Within r2SCAN+rVV10, PdSe8Cl2 [Pbca] is found to have an electron effective mass m* of 1.30 m_e. Within r2SCAN+rVV10, Rb3PrSm2Se6 [C2/m] is found to have an electron effective mass m* of 0.53 m_e. Sn2Ge2SeSTe2 [Pm] was studied in rev-vdW-DF2, where its electron effective mass m* equals 0.25 m_e. Within r2SCAN+rVV10, CdHgZn2S4 [R3m] is found to have an electron effective mass m* of 0.14 m_e. Na2LaBiS4 [P2/m] was studied in r2SCAN+rVV10, where its electron effective mass m* equals 0.44 m_e. Within r2SCAN+U+rVV10, Rb2KCrI6 [R-3] is found to have an electron effective mass m* of 1.80 m_e. Within r2SCAN+rVV10, Rb2Sc2HfTe6 [C2/m] is found to have an electron effective mass m* of 0.65 m_e. Cu3(P2O7)2 [P-1] was studied in r2SCAN, where its electron effective mass m* equals 22.00 m_e. Within r2SCAN+rVV10, SrCaCdP2 [Cmc2_1] is found to have an electron effective mass m* of 0.40 m_e. Within r2SCAN+rVV10, AuGaTe2 [P1] is found to have an electron effective mass m* of 0.36 m_e. Within MGGAC, Be2SSe [I-42d] (remark: doubtful) is found to have an electron effective mass m* of 0.36 m_e. SrAgBrCl2 [P2_1/m] was studied in r2SCAN+rVV10, where its electron effective mass m* equals 0.48 m_e. Within r2SCAN+D3(BJ), C18H22As2O4 [P-1] is found to have an electron effective mass m* of 2.92 m_e. Within BEEF-vdW, ScF3 (scandium fluoride) [P6_3/mmc] (on the lattice of YF3) (remark: doubtful) is found to have an electron effective mass m* of 4.39 m_e. Within r2SCAN, SrBiSbO6 [P-31c] is found to have an electron effective mass m* of 0.51 m_e. C10H8Br2N2Pb [C2/c] was studied in r2SCAN+rVV10, where its electron effective mass m* equals 2.30 m_e.